DFT results

Calculations on O on As's site in Sr4As2O (I4/mmm) with r²SCAN+rVV10 with HSE06 band edges yield a zero-phonon line (ZPL) for hole capture at q = 0 of 1.34 eV, a reorganisation energy λ for hole capture by a centre of charge 0 of 0.64 eV, an emission maximum assuming radiative hole capture by a center of charge 0 of 0.70 eV and a 300 K emission peak width (FWHM) for capture of a VBM hole by the 0 charge state of 0.44 eV.
With r²SCAN with HSE06 band edges, we obtain for Y_Ba in barium tungstate-II (site 4e at 0.5 0.56 0.85) (remark: further charges may be stable) a zero-phonon line (ZPL) for hole capture at q = 0 of 4.07 eV, a reorganisation energy λ for hole capture by a centre of charge 0 of 1.05 eV, a mean energy of the phonons coupled to hole capture by a centre of charge 0 of 76 meV, a lower bound to the Huang-Rhys S factor for hole capture at a centre in charge state 0 of 13.8, a classical barrier for nonradiative hole capture in charge state 0 of 2.16 eV and an emission maximum assuming radiative hole capture by a center of charge 0 of 3.02 eV.
With r²SCAN with HSE06 band edges, we obtain for V_Zn in Mg4ZnO5 (C2/m) (remark: further charges may be stable) an E_ZPL (electron capture, initial charge -1) of 3.90 eV, an E_rel (e⁻ capture at q = -1) of 1.26 eV, an avg. phonon energy (e⁻ capture at q = -1) of 65 meV, a lower-bound estimate of the Huang–Rhys parameter S for electron trapping in charge state -1 of 19.3, a classical energy barrier to non-radiative electron capture by the defect in charge state -1 of 1.37 eV and a luminescence band maximum for radiative capture of an electron by the defect with charge -1 of 2.63 eV.
With r²SCAN with HSE06 band edges, we obtain for V_Sr in double perovskite strontium aluminum niobate (remark: further charges may be stable) an E_ZPL (electron capture, initial charge -1) of 4.02 eV, an E_rel (e⁻ capture at q = -1) of 1.23 eV, an avg. phonon energy (e⁻ capture at q = -1) of 61 meV, a lower-bound estimate of the Huang–Rhys parameter S for electron trapping in charge state -1 of 20.0, a classical energy barrier to non-radiative electron capture by the defect in charge state -1 of 1.59 eV and a luminescence band maximum for radiative capture of an electron by the defect with charge -1 of 2.80 eV.
Calculations on Cr_Zn in cubic zinc telluride with hybrid DFT (HSE06) yield a zero-phonon line (ZPL) for hole capture at q = -1 of 1.29 eV, a reorganisation energy λ for hole capture by a centre of charge -1 of 0.13 eV, an emission maximum assuming radiative hole capture by a center of charge -1 of 1.16 eV and a 300 K emission peak width (FWHM) for capture of a VBM hole by the -1 charge state of 0.19 eV.
Calculations on Mo on Al's site in YAG (Y3Al5O12) (Ia-3d) (site 16a at 0 0 0) with DD-RSH-CAM yield a zero-phonon line (ZPL) for hole capture at q = 0 of 4.38 eV, a mean energy of the phonons coupled to hole capture by a centre of charge 0 of 82 meV and an emission maximum assuming radiative hole capture by a center of charge 0 of 3.20 eV.
Calculations on Cl on O's site in Rb2Cd(SeO3)2 (R-3m) with r²SCAN with HSE06 band edges yield an E_ZPL (electron capture, initial charge +1) of 2.98 eV, an E_rel (e⁻ capture at q = +1) of 1.44 eV, an avg. phonon energy (e⁻ capture at q = +1) of 55 meV, a lower-bound estimate of the Huang–Rhys parameter S for electron trapping in charge state +1 of 26.4, a classical energy barrier to non-radiative electron capture by the defect in charge state +1 of 0.41 eV and a luminescence band maximum for radiative capture of an electron by the defect with charge +1 of 1.54 eV.
With r²SCAN+rVV10 with HSE06 band edges, we obtain for Sn_As in In3AsSe6 (P-1) a zero-phonon line (ZPL) for hole capture at q = -1 of 0.78 eV, a reorganisation energy λ for hole capture by a centre of charge -1 of 0.31 eV, a mean energy of the phonons coupled to hole capture by a centre of charge -1 of 14 meV, a lower bound to the Huang-Rhys S factor for hole capture at a centre in charge state -1 of 22.6, a classical barrier for nonradiative hole capture in charge state -1 of 0.18 eV and an emission maximum assuming radiative hole capture by a center of charge -1 of 0.47 eV.
Calculations on Co on Mg's site in Cu2MgSiS4 (Pmn21) with r²SCAN with HSE06 band edges yield a zero-phonon line (ZPL) for hole capture at q = -1 of 1.91 eV, a reorganisation energy λ for hole capture by a centre of charge -1 of 0.18 eV, a mean energy of the phonons coupled to hole capture by a centre of charge -1 of 34 meV, a lower bound to the Huang-Rhys S factor for hole capture at a centre in charge state -1 of 5.4, a classical barrier for nonradiative hole capture in charge state -1 of 4.05 eV and an emission maximum assuming radiative hole capture by a center of charge -1 of 1.73 eV.
With r²SCAN with HSE06 band edges, we obtain for La_Ca in Ca3Al2O6 (tricalcium aluminate) (I4/mmm) (site 4e at 0 0 0.18) a zero-phonon line (ZPL) for hole capture at q = 0 of 3.55 eV, a reorganisation energy λ for hole capture by a centre of charge 0 of 1.41 eV, a mean energy of the phonons coupled to hole capture by a centre of charge 0 of 71 meV, a lower bound to the Huang-Rhys S factor for hole capture at a centre in charge state 0 of 19.7 and an emission maximum assuming radiative hole capture by a center of charge 0 of 2.15 eV.
Calculations on B_Si in RbAlSiO4 (Pna2_1) with r²SCAN with HSE06 band edges (remark: further charges may be stable) yield an E_ZPL (electron capture, initial charge 0) of 3.45 eV, an E_rel (e⁻ capture at q = 0) of 1.40 eV, an avg. phonon energy (e⁻ capture at q = 0) of 90 meV, a classical energy barrier to non-radiative electron capture by the defect in charge state 0 of 0.75 eV, a luminescence band maximum for radiative capture of an electron by the defect with charge 0 of 2.05 eV and an emission FWHM at 300 K for electron capture in charge state 0 of 0.86 eV.
With r²SCAN+rVV10 with HSE06 band edges, we obtain for Sb_Se in Rb3GePSe7 (P-1) (site 2i at 0.04 0.93 0.69) a zero-phonon line (ZPL) for hole capture at q = -1 of 1.45 eV, a reorganisation energy λ for hole capture by a centre of charge -1 of 0.28 eV, a mean energy of the phonons coupled to hole capture by a centre of charge -1 of 27 meV, a classical barrier for nonradiative hole capture in charge state -1 of 1.21 eV, an emission maximum assuming radiative hole capture by a center of charge -1 of 1.17 eV and a 300 K emission peak width (FWHM) for capture of a VBM hole by the -1 charge state of 0.30 eV.
With r²SCAN with HSE06 band edges, we obtain for F_O in HfZrO4 (HZO) (P-1) (site 2i at 0.43 0.17 0.34) (remark: further charges may be stable) a zero-phonon line (ZPL) for hole capture at q = 0 of 4.88 eV, a reorganisation energy λ for hole capture by a centre of charge 0 of 0.70 eV, a mean energy of the phonons coupled to hole capture by a centre of charge 0 of 71 meV, a lower bound to the Huang-Rhys S factor for hole capture at a centre in charge state 0 of 9.9, a classical barrier for nonradiative hole capture in charge state 0 of 6.19 eV and an emission maximum assuming radiative hole capture by a center of charge 0 of 4.17 eV.
Calculations on K_Ba in double perovskite Ba2DySbO6 with r²SCAN with HSE06 band edges (remark: further charges may be stable) yield an E_ZPL (electron capture, initial charge 0) of 5.05 eV, an E_rel (e⁻ capture at q = 0) of 1.03 eV, an avg. phonon energy (e⁻ capture at q = 0) of 51 meV, a lower-bound estimate of the Huang–Rhys parameter S for electron trapping in charge state 0 of 20.1, a classical energy barrier to non-radiative electron capture by the defect in charge state 0 of 3.91 eV and a luminescence band maximum for radiative capture of an electron by the defect with charge 0 of 4.02 eV.
Calculations on V_Hg in Ag2HgI4 (silver mercury iodide) (P-42m) with r²SCAN+rVV10 with HSE06 band edges (remark: further charges may be stable) yield an E_ZPL (electron capture, initial charge -1) of 0.72 eV, an E_rel (e⁻ capture at q = -1) of 0.56 eV, an avg. phonon energy (e⁻ capture at q = -1) of 11 meV, a lower-bound estimate of the Huang–Rhys parameter S for electron trapping in charge state -1 of 50.6 and a classical energy barrier to non-radiative electron capture by the defect in charge state -1 of 0.01 eV.
Calculations on Zn_i in periclase (magnesia) with r²SCAN with HSE06 band edges (remark: further charges may be stable) yield a zero-phonon line (ZPL) for hole capture at q = +1 of 5.37 eV, a reorganisation energy λ for hole capture by a centre of charge +1 of 1.15 eV, a mean energy of the phonons coupled to hole capture by a centre of charge +1 of 80 meV, a lower bound to the Huang-Rhys S factor for hole capture at a centre in charge state +1 of 14.4, a classical barrier for nonradiative hole capture in charge state +1 of 3.88 eV and an emission maximum assuming radiative hole capture by a center of charge +1 of 4.22 eV.